DFT results

At the r2SCAN + SOC level, TlHgAsS3 (space group Cmce) shows an undoped conductivity σ along lattice vector a divided by scattering time τ at 900 K of 0.00052 ×10¹⁸ per Ω m s, a b-axis electrical conductivity per relaxation time σ/τ of the undoped material at 900 K of 0.00038 ×10¹⁸ per Ω m s and an undoped electrical conductivity over relaxation time along the c axis at 900 K of 0.0012 ×10¹⁸ per Ω m s.

According to r2SCAN + SOC, ordered In0.5Ga0.5N (space group I-42d) (remark: The undoped crystal's own electrons and holes change the coefficient by 10 μV/K or more up to 10¹⁹ per cm³ at 900 K, and the second set's often at heavier doping and lower temperature too. Those values hang on the gap, and on giving electrons and holes the same relaxation time. r2SCAN usually makes a gap too narrow. HSE06 gives these bands a gap of 1.50 eV) has an undoped conductivity σ along lattice vector a divided by scattering time τ at 600 K of 0.0033 ×10¹⁸ per Ω m s, an undoped conductivity σ along lattice vector a divided by scattering time τ at 900 K of 0.075 ×10¹⁸ per Ω m s, an undoped electrical conductivity over relaxation time along the c axis at 600 K of 0.0034 ×10¹⁸ per Ω m s and an undoped electrical conductivity over relaxation time along the c axis at 900 K of 0.077 ×10¹⁸ per Ω m s.

At the r2SCAN + SOC level, Si3C (space group P-4m2) (remark: The undoped crystal's own electrons and holes change the coefficient by 10 μV/K or more up to 10²⁰ per cm³ at 300 K, up to 10²¹ at 600 K and up to 10²¹ at 900 K, and the second set's often at heavier doping and lower temperature too. Those values hang on the overlap, and on giving electrons and holes the same relaxation time. r2SCAN can close a real gap. HSE06 gives these bands no gap) shows a relaxation-time-normalized electrical conductivity of the undoped crystal at 300 K of 37 ×10¹⁸ per Ω m s, a relaxation-time-normalized electrical conductivity of the undoped crystal at 600 K of 45 ×10¹⁸ per Ω m s and a relaxation-time-normalized electrical conductivity of the undoped crystal at 900 K of 55 ×10¹⁸ per Ω m s.

At the HSE06 + SOC level, Na5GaGe2 (space group P21/m) shows a relaxation-time-normalized electrical conductivity of the undoped crystal along its most conductive axis at 300 K of 0.0014 ×10¹⁸ per Ω m s, a relaxation-time-normalized electrical conductivity of the undoped crystal along its most conductive axis at 600 K of 0.16 ×10¹⁸ per Ω m s, a relaxation-time-normalized electrical conductivity of the undoped crystal along its most conductive axis at 900 K of 0.97 ×10¹⁸ per Ω m s, an undoped electrical conductivity over relaxation time along the second principal axis at 300 K of 0.0014 ×10¹⁸ per Ω m s, an undoped electrical conductivity over relaxation time along the second principal axis at 600 K of 0.15 ×10¹⁸ per Ω m s and an undoped electrical conductivity over relaxation time along the second principal axis at 900 K of 0.85 ×10¹⁸ per Ω m s.

At the r2SCAN + SOC level, Ag3CuS2 (space group I41/a) (remark: The undoped crystal's own electrons and holes change the coefficient by 10 μV/K or more up to 10¹⁸ per cm³ at 900 K, and the second set's often at heavier doping and lower temperature too. Those values hang on the gap, and on giving electrons and holes the same relaxation time. r2SCAN usually makes a gap too narrow. HSE06 gives these bands a gap of 1.94 eV) shows a relaxation-time-normalized electrical conductivity of the undoped crystal at 900 K of 0.0050 ×10¹⁸ per Ω m s.

At the r2SCAN + SOC level, KCu2NbS4 (space group Ama2) shows an undoped conductivity σ along lattice vector a divided by scattering time τ at 900 K of 0.00014 ×10¹⁸ per Ω m s, a b-axis electrical conductivity per relaxation time σ/τ of the undoped material at 900 K of 8.3e-06 ×10¹⁸ per Ω m s and an undoped electrical conductivity over relaxation time along the c axis at 900 K of 7.9e-05 ×10¹⁸ per Ω m s.

According to r2SCAN + SOC, tin triphosphide (space group R-3m) (remark: The undoped crystal's own electrons and holes change the coefficient by 10 μV/K or more up to 10²¹ per cm³ at 300 K, up to 10²¹ at 600 K and up to 10²¹ at 900 K, and the second set's often at heavier doping and lower temperature too. Those values hang on the overlap, and on giving electrons and holes the same relaxation time. r2SCAN can close a real gap. HSE06 gives these bands no gap) has an undoped conductivity σ along lattice vector a divided by scattering time τ at 300 K of 210 ×10¹⁸ per Ω m s, an undoped conductivity σ along lattice vector a divided by scattering time τ at 600 K of 210 ×10¹⁸ per Ω m s, an undoped conductivity σ along lattice vector a divided by scattering time τ at 900 K of 210 ×10¹⁸ per Ω m s, an undoped electrical conductivity over relaxation time along the c axis at 300 K of 410 ×10¹⁸ per Ω m s, an undoped electrical conductivity over relaxation time along the c axis at 600 K of 410 ×10¹⁸ per Ω m s and an undoped electrical conductivity over relaxation time along the c axis at 900 K of 410 ×10¹⁸ per Ω m s.

At the r2SCAN + SOC level, Ba2YGeS5 (space group Cmc21) (remark: The undoped crystal's own electrons and holes change the coefficient by 10 μV/K or more up to 10²¹ per cm³ at 300 K, up to 10²¹ at 600 K and up to 10²¹ at 900 K, and the second set's often at heavier doping and lower temperature too. Those values, of which some even have their sign reversed, hang on the overlap, and on giving electrons and holes the same relaxation time. r2SCAN can close a real gap. HSE06 gives these bands no gap) shows an undoped conductivity σ along lattice vector a divided by scattering time τ at 300 K of 340 ×10¹⁸ per Ω m s, an undoped conductivity σ along lattice vector a divided by scattering time τ at 600 K of 340 ×10¹⁸ per Ω m s, an undoped conductivity σ along lattice vector a divided by scattering time τ at 900 K of 340 ×10¹⁸ per Ω m s, a b-axis electrical conductivity per relaxation time σ/τ of the undoped material at 300 K of 0.19 ×10¹⁸ per Ω m s, a b-axis electrical conductivity per relaxation time σ/τ of the undoped material at 600 K of 0.19 ×10¹⁸ per Ω m s and a b-axis electrical conductivity per relaxation time σ/τ of the undoped material at 900 K of 0.19 ×10¹⁸ per Ω m s.

According to r2SCAN + SOC, BaSr3Sb2O (space group I4mm) (remark: The undoped crystal's own electrons and holes change the coefficient by 10 μV/K or more up to 10¹⁸ per cm³ at 900 K, and the second set's often at heavier doping and lower temperature too. Those values hang on the gap, and on giving electrons and holes the same relaxation time. r2SCAN usually makes a gap too narrow. HSE06 gives these bands a gap of 1.13 eV) has a relaxation-time-normalized electrical conductivity of the undoped crystal at 600 K of 0.00045 ×10¹⁸ per Ω m s and a relaxation-time-normalized electrical conductivity of the undoped crystal at 900 K of 0.016 ×10¹⁸ per Ω m s.

At the HSE06 + SOC level, YAgSi (space group P-62m) shows an undoped conductivity σ along lattice vector a divided by scattering time τ at 300 K of 17 ×10¹⁸ per Ω m s, an undoped conductivity σ along lattice vector a divided by scattering time τ at 600 K of 20 ×10¹⁸ per Ω m s, an undoped conductivity σ along lattice vector a divided by scattering time τ at 900 K of 24 ×10¹⁸ per Ω m s, an undoped electrical conductivity over relaxation time along the c axis at 300 K of 60 ×10¹⁸ per Ω m s, an undoped electrical conductivity over relaxation time along the c axis at 600 K of 67 ×10¹⁸ per Ω m s and an undoped electrical conductivity over relaxation time along the c axis at 900 K of 76 ×10¹⁸ per Ω m s.

At the r2SCAN + SOC level, Cu2CdSiSe2S2 (space group Fmm2) (remark: The undoped crystal's own electrons and holes change the coefficient by 10 μV/K or more up to 10¹⁸ per cm³ at 900 K, and the second set's often at heavier doping and lower temperature too. Those values hang on the gap, and on giving electrons and holes the same relaxation time. r2SCAN usually makes a gap too narrow. HSE06 gives these bands a gap of 1.86 eV) shows a relaxation-time-normalized electrical conductivity of the undoped crystal at 600 K of 0.00017 ×10¹⁸ per Ω m s and a relaxation-time-normalized electrical conductivity of the undoped crystal at 900 K of 0.012 ×10¹⁸ per Ω m s.

At the r2SCAN + SOC level, Hg4TeS3 (space group Pmn21) (remark: The undoped crystal's own electrons and holes change the coefficient by 10 μV/K or more up to 10¹⁹ per cm³ at 300 K, up to 10²⁰ at 600 K and up to 10²⁰ at 900 K, and the second set's often at heavier doping and lower temperature too. Those values, of which some even have their sign reversed, hang on the gap, and on giving electrons and holes the same relaxation time. r2SCAN usually makes a gap too narrow) shows an undoped conductivity σ along lattice vector a divided by scattering time τ at 300 K of 0.86 ×10¹⁸ per Ω m s, an undoped conductivity σ along lattice vector a divided by scattering time τ at 600 K of 2.0 ×10¹⁸ per Ω m s, an undoped conductivity σ along lattice vector a divided by scattering time τ at 900 K of 3.4 ×10¹⁸ per Ω m s, a b-axis electrical conductivity per relaxation time σ/τ of the undoped material at 300 K of 0.67 ×10¹⁸ per Ω m s, a b-axis electrical conductivity per relaxation time σ/τ of the undoped material at 600 K of 1.8 ×10¹⁸ per Ω m s and a b-axis electrical conductivity per relaxation time σ/τ of the undoped material at 900 K of 3.2 ×10¹⁸ per Ω m s.

According to r2SCAN + SOC, monoclinic Cu2SiS3 (remark: The undoped crystal's own electrons and holes change the coefficient by 10 μV/K or more up to 10¹⁹ per cm³ at 900 K, and the second set's often at heavier doping and lower temperature too. Those values hang on the gap, and on giving electrons and holes the same relaxation time. r2SCAN usually makes a gap too narrow. HSE06 gives these bands a gap of 1.75 eV) has a relaxation-time-normalized electrical conductivity of the undoped crystal along its most conductive axis at 600 K of 0.0013 ×10¹⁸ per Ω m s, a relaxation-time-normalized electrical conductivity of the undoped crystal along its most conductive axis at 900 K of 0.059 ×10¹⁸ per Ω m s, an undoped electrical conductivity over relaxation time along the second principal axis at 600 K of 0.00030 ×10¹⁸ per Ω m s, an undoped electrical conductivity over relaxation time along the second principal axis at 900 K of 0.014 ×10¹⁸ per Ω m s, an undoped σ/τ along the least conducting axis at 600 K of 0.00027 ×10¹⁸ per Ω m s and an undoped σ/τ along the least conducting axis at 900 K of 0.011 ×10¹⁸ per Ω m s.

According to r2SCAN + SOC, Ag2CuAsO4 (space group P1) (remark: The undoped crystal's own electrons and holes change the coefficient by 10 μV/K or more up to 10¹⁸ per cm³ at 300 K, up to 10²⁰ at 600 K and up to 10²¹ at 900 K, and the second set's often at heavier doping and lower temperature too. Those values, of which some even have their sign reversed, hang on the gap, and on giving electrons and holes the same relaxation time. r2SCAN usually makes a gap too narrow. HSE06 gives these bands a gap of 1.07 eV) has a relaxation-time-normalized electrical conductivity of the undoped crystal at 300 K of 0.010 ×10¹⁸ per Ω m s, a relaxation-time-normalized electrical conductivity of the undoped crystal at 600 K of 0.56 ×10¹⁸ per Ω m s and a relaxation-time-normalized electrical conductivity of the undoped crystal at 900 K of 2.6 ×10¹⁸ per Ω m s.

According to HSE06 + SOC, CaRu2As2 (space group I4/mmm) has an undoped conductivity σ along lattice vector a divided by scattering time τ at 300 K of 290 ×10¹⁸ per Ω m s, an undoped conductivity σ along lattice vector a divided by scattering time τ at 600 K of 290 ×10¹⁸ per Ω m s, an undoped conductivity σ along lattice vector a divided by scattering time τ at 900 K of 290 ×10¹⁸ per Ω m s, an undoped electrical conductivity over relaxation time along the c axis at 300 K of 500 ×10¹⁸ per Ω m s, an undoped electrical conductivity over relaxation time along the c axis at 600 K of 500 ×10¹⁸ per Ω m s and an undoped electrical conductivity over relaxation time along the c axis at 900 K of 500 ×10¹⁸ per Ω m s.

According to r2SCAN + SOC, lanthanum copper oxyselenide (space group P4/nmm) has a relaxation-time-normalized electrical conductivity of the undoped crystal at 900 K of 9.6e-05 ×10¹⁸ per Ω m s.

According to r2SCAN + SOC, TbN (space group Fm-3m) (remark: The undoped crystal's own electrons and holes change the coefficient by 10 μV/K or more up to 10¹⁹ per cm³ at 600 K and up to 10²⁰ at 900 K, and the second set's often at heavier doping and lower temperature too. Those values, of which some even have their sign reversed, hang on the gap, and on giving electrons and holes the same relaxation time. r2SCAN usually makes a gap too narrow. In the DFT code and without spin-orbit coupling, HSE06 gives these bands a gap of 0.79 eV) has a relaxation-time-normalized electrical conductivity of the undoped crystal at 300 K of 0.0076 ×10¹⁸ per Ω m s, a relaxation-time-normalized electrical conductivity of the undoped crystal at 600 K of 0.42 ×10¹⁸ per Ω m s and a relaxation-time-normalized electrical conductivity of the undoped crystal at 900 K of 2.2 ×10¹⁸ per Ω m s.

According to r2SCAN + SOC, defect chalcopyrite mercury selenogallate has a relaxation-time-normalized electrical conductivity of the undoped crystal at 900 K of 0.0014 ×10¹⁸ per Ω m s.

According to HSE06 + SOC, W3MoTe6Se2 (space group P3m1) has an undoped conductivity σ along lattice vector a divided by scattering time τ at 300 K of 0.0088 ×10¹⁸ per Ω m s, an undoped conductivity σ along lattice vector a divided by scattering time τ at 600 K of 0.35 ×10¹⁸ per Ω m s and an undoped conductivity σ along lattice vector a divided by scattering time τ at 900 K of 1.4 ×10¹⁸ per Ω m s.

According to r2SCAN + SOC, Sr3GeO (space group Pnma) (remark: The undoped crystal's own electrons and holes change the coefficient by 10 μV/K or more up to 10¹⁸ per cm³ at 600 K and up to 10¹⁹ at 900 K, and the second set's often at heavier doping and lower temperature too. Those values hang on the gap, and on giving electrons and holes the same relaxation time. r2SCAN usually makes a gap too narrow. HSE06 gives these bands a gap of 0.70 eV) has an undoped electrical conductivity over relaxation time along the c axis at 600 K of 0.018 ×10¹⁸ per Ω m s and an undoped electrical conductivity over relaxation time along the c axis at 900 K of 0.21 ×10¹⁸ per Ω m s.

At the r2SCAN + SOC level, Cu3POSe3 (space group Cm) (remark: The undoped crystal's own electrons and holes change the coefficient by 10 μV/K or more up to 10¹⁸ per cm³ at 600 K and up to 10¹⁹ at 900 K, and the second set's often at heavier doping and lower temperature too. Those values, of which some even have their sign reversed, hang on the gap, and on giving electrons and holes the same relaxation time. r2SCAN usually makes a gap too narrow. HSE06 gives these bands a gap of 1.28 eV) shows a relaxation-time-normalized electrical conductivity of the undoped crystal along its most conductive axis at 300 K of 0.00012 ×10¹⁸ per Ω m s, a relaxation-time-normalized electrical conductivity of the undoped crystal along its most conductive axis at 600 K of 0.044 ×10¹⁸ per Ω m s, a relaxation-time-normalized electrical conductivity of the undoped crystal along its most conductive axis at 900 K of 0.45 ×10¹⁸ per Ω m s, an undoped electrical conductivity over relaxation time along the second principal axis at 300 K of 6e-05 ×10¹⁸ per Ω m s, an undoped electrical conductivity over relaxation time along the second principal axis at 600 K of 0.020 ×10¹⁸ per Ω m s and an undoped electrical conductivity over relaxation time along the second principal axis at 900 K of 0.18 ×10¹⁸ per Ω m s.

According to r2SCAN + SOC, arsenopyrite-type RuSbTe (space group P21/c) (remark: The undoped crystal's own electrons and holes change the coefficient by 10 μV/K or more up to 10¹⁸ per cm³ at 600 K and up to 10¹⁹ at 900 K, and the second set's often at heavier doping and lower temperature too. Those values hang on the gap, and on giving electrons and holes the same relaxation time. r2SCAN usually makes a gap too narrow. HSE06 gives these bands a gap of 1.05 eV) has a relaxation-time-normalized electrical conductivity of the undoped crystal along its most conductive axis at 600 K of 0.013 ×10¹⁸ per Ω m s, a relaxation-time-normalized electrical conductivity of the undoped crystal along its most conductive axis at 900 K of 0.21 ×10¹⁸ per Ω m s, an undoped electrical conductivity over relaxation time along the second principal axis at 600 K of 0.011 ×10¹⁸ per Ω m s, an undoped electrical conductivity over relaxation time along the second principal axis at 900 K of 0.19 ×10¹⁸ per Ω m s, an undoped σ/τ along the least conducting axis at 600 K of 0.0080 ×10¹⁸ per Ω m s and an undoped σ/τ along the least conducting axis at 900 K of 0.15 ×10¹⁸ per Ω m s.

At the r2SCAN + SOC level, SrCuScSeS2 (space group Cmcm) (remark: The undoped crystal's own electrons and holes change the coefficient by 10 μV/K or more up to 10¹⁸ per cm³ at 900 K, and the second set's often at heavier doping and lower temperature too. Those values hang on the gap, and on giving electrons and holes the same relaxation time. r2SCAN usually makes a gap too narrow. HSE06 gives these bands a gap of 1.68 eV) shows a relaxation-time-normalized electrical conductivity of the undoped crystal at 600 K of 0.00023 ×10¹⁸ per Ω m s and a relaxation-time-normalized electrical conductivity of the undoped crystal at 900 K of 0.013 ×10¹⁸ per Ω m s.

According to r2SCAN + SOC, tin hexathiohypodiphosphate (space group R-3) has an undoped conductivity σ along lattice vector a divided by scattering time τ at 900 K of 0.0011 ×10¹⁸ per Ω m s and an undoped electrical conductivity over relaxation time along the c axis at 900 K of 0.00024 ×10¹⁸ per Ω m s.

At the r2SCAN + SOC level, Sr5As2P6 (space group C2/m) (remark: The undoped crystal's own electrons and holes change the coefficient by 10 μV/K or more up to 10¹⁸ per cm³ at 900 K, and the second set's often at heavier doping and lower temperature too. Those values hang on the gap, and on giving electrons and holes the same relaxation time. r2SCAN usually makes a gap too narrow. HSE06 gives these bands a gap of 1.70 eV) shows a relaxation-time-normalized electrical conductivity of the undoped crystal along its most conductive axis at 900 K of 0.0042 ×10¹⁸ per Ω m s, an undoped electrical conductivity over relaxation time along the second principal axis at 900 K of 0.0033 ×10¹⁸ per Ω m s and an undoped σ/τ along the least conducting axis at 900 K of 0.0021 ×10¹⁸ per Ω m s.

According to HSE06 + SOC, ZnGa4As4S (space group R3m) has an undoped conductivity σ along lattice vector a divided by scattering time τ at 900 K of 0.0010 ×10¹⁸ per Ω m s and an undoped electrical conductivity over relaxation time along the c axis at 900 K of 0.00057 ×10¹⁸ per Ω m s.

According to HSE06 + SOC, Cu2CdSnTe3S (space group Cm) has a relaxation-time-normalized electrical conductivity of the undoped crystal along its most conductive axis at 300 K of 7.9e-06 ×10¹⁸ per Ω m s, a relaxation-time-normalized electrical conductivity of the undoped crystal along its most conductive axis at 600 K of 0.0099 ×10¹⁸ per Ω m s, a relaxation-time-normalized electrical conductivity of the undoped crystal along its most conductive axis at 900 K of 0.14 ×10¹⁸ per Ω m s, an undoped electrical conductivity over relaxation time along the second principal axis at 300 K of 6e-06 ×10¹⁸ per Ω m s, an undoped electrical conductivity over relaxation time along the second principal axis at 600 K of 0.0079 ×10¹⁸ per Ω m s and an undoped electrical conductivity over relaxation time along the second principal axis at 900 K of 0.11 ×10¹⁸ per Ω m s.

At the r2SCAN + SOC level, Ba4Bi2O (space group P21/m) (remark: The undoped crystal's own electrons and holes change the coefficient by 10 μV/K or more up to 10¹⁸ per cm³ at 600 K and up to 10¹⁹ at 900 K, and the second set's often at heavier doping and lower temperature too. Those values hang on the gap, and on giving electrons and holes the same relaxation time. r2SCAN usually makes a gap too narrow. HSE06 gives these bands a gap of 0.61 eV) shows a relaxation-time-normalized electrical conductivity of the undoped crystal along its most conductive axis at 300 K of 7.6e-06 ×10¹⁸ per Ω m s, a relaxation-time-normalized electrical conductivity of the undoped crystal along its most conductive axis at 600 K of 0.0092 ×10¹⁸ per Ω m s, a relaxation-time-normalized electrical conductivity of the undoped crystal along its most conductive axis at 900 K of 0.13 ×10¹⁸ per Ω m s, an undoped electrical conductivity over relaxation time along the second principal axis at 300 K of 6.1e-06 ×10¹⁸ per Ω m s, an undoped electrical conductivity over relaxation time along the second principal axis at 600 K of 0.0090 ×10¹⁸ per Ω m s and an undoped electrical conductivity over relaxation time along the second principal axis at 900 K of 0.12 ×10¹⁸ per Ω m s.

According to r2SCAN + SOC, Ba2SiP2 (space group P21/c) (remark: The undoped crystal's own electrons and holes change the coefficient by 10 μV/K or more up to 10¹⁸ per cm³ at 600 K and up to 10¹⁹ at 900 K, and the second set's often at heavier doping and lower temperature too. Those values, of which some even have their sign reversed, hang on the gap, and on giving electrons and holes the same relaxation time. r2SCAN usually makes a gap too narrow. HSE06 gives these bands a gap of 0.80 eV) has a relaxation-time-normalized electrical conductivity of the undoped crystal at 300 K of 4e-05 ×10¹⁸ per Ω m s, a relaxation-time-normalized electrical conductivity of the undoped crystal at 600 K of 0.023 ×10¹⁸ per Ω m s and a relaxation-time-normalized electrical conductivity of the undoped crystal at 900 K of 0.25 ×10¹⁸ per Ω m s.

At the HSE06 + SOC level, delafossite copper indium oxide shows a relaxation-time-normalized electrical conductivity of the undoped crystal at 900 K of 0.00046 ×10¹⁸ per Ω m s.

According to r2SCAN + SOC, Ti2Ni2AlSb (space group I-42d) (remark: The undoped crystal's own electrons and holes change the coefficient by 10 μV/K or more up to 10¹⁹ per cm³ at 600 K and up to 10²⁰ at 900 K, and the second set's often at heavier doping and lower temperature too. Those values, of which some even have their sign reversed, hang on the gap, and on giving electrons and holes the same relaxation time. HSE06 gives these bands a gap of 0.79 eV) has a relaxation-time-normalized electrical conductivity of the undoped crystal at 600 K of 0.029 ×10¹⁸ per Ω m s and a relaxation-time-normalized electrical conductivity of the undoped crystal at 900 K of 0.45 ×10¹⁸ per Ω m s.

At the HSE06 + SOC level, BiRe2O6 (space group C2/c) shows a relaxation-time-normalized electrical conductivity of the undoped crystal at 300 K of 92 ×10¹⁸ per Ω m s, a relaxation-time-normalized electrical conductivity of the undoped crystal at 600 K of 89 ×10¹⁸ per Ω m s and a relaxation-time-normalized electrical conductivity of the undoped crystal at 900 K of 86 ×10¹⁸ per Ω m s.